{"compound": "scandium silicide ScSi", "space_group": "Cmcm", "method": "r²SCAN", "EFG tensor eigenvalue V_zz for Si [×10²¹ V/m²]": -2.64, "Si quadrupolar asymmetry parameter η_Q": 0.67}